| crystal | symmetry | case | functional | remark | result |
|---|---|---|---|---|---|
| orthorhombic Rh3Ta2Ti | #65 | - | r²SCAN | - | per-atom electron population of the occupied Ti(3d) states 2.8; mean energy of the filled titanium 3d states measured from the Fermi level -2.50 eV; per-atom electron population of the occupied Ta(5d) states 3.9; mean energy of the filled tantalum 5d states measured from the Fermi level -2.80 eV; per-atom electron population of the occupied Rh(4d) states 8.2; mean energy of the filled rhodium 4d states measured from the Fermi level -3.37 eV |
| Ca2Fe7O11 | C2/m | (001) surface, ending in O over Fe, from the bulk band edges | r²SCAN | - | surface electron affinity χ 4.6 eV |
| Cd0.4375Zn0.5625Se/Zn0.4375Cd0.1875Mg0.375S0.375Se0.625 heterostructure (substrate: Zn0.625Cd0.375Se(001)) | - | - | HSE06+SOC | - | conduction-band edge of Zn0.4375Cd0.1875Mg0.375S0.375Se0.625 above that of Cd0.4375Zn0.5625Se 0.413 eV; valence-band edge of Cd0.4375Zn0.5625Se above that of Zn0.4375Cd0.1875Mg0.375S0.375Se0.625 0.453 eV; calculated energy gap of Cd0.4375Zn0.5625Se 1.80 eV; calculated energy gap of Zn0.4375Cd0.1875Mg0.375S0.375Se0.625 2.66 eV |
| Zr4GaN2 | Cmcm | - | r²SCAN | - | superconducting pairing gap 0.015 meV; superconducting London penetration depth 70 nm; ξ 4500 nm; renormalized Sommerfeld coefficient γ0(1 + λep) 7.2 mJ/(K² mol of formula units); N(EF) for both spins 0.33 per eV per atom; intraband plasma frequency Ωp 3.3 eV |
| tetragonal Al2Co3V | #123 | +2.4% strain along [001], no Poisson relaxation | GGA-PBEsol | without LO-TO splitting | top zone-centre optical mode 352 cm^-1 |
| Ba2NiSeO6 | P63mc | - | HSE | - | E_f -1.8 eV/atom |
| Sc5GeS4 | I4/m | (001) surface, 10.4 Å film | WC | - | electronic density of states near the Fermi level (within about 0.2 eV) 0.410 states/eV per atom |
| tetragonal HgMgSe2 | #115 | magnesium vacancy defect (v_Mg) | HSE | further charges may be stable | (+4/+2) thermodynamic transition level above the valence band edge 0.05 eV; (+4/+2) thermodynamic transition level below the conduction band edge 1.46 eV; (+2/0) thermodynamic transition level above the valence band edge 0.60 eV; (+2/0) thermodynamic transition level below the conduction band edge 0.91 eV; (0/-2) thermodynamic transition level above the valence band edge 0.92 eV; (0/-2) thermodynamic transition level below the conduction band edge 0.59 eV |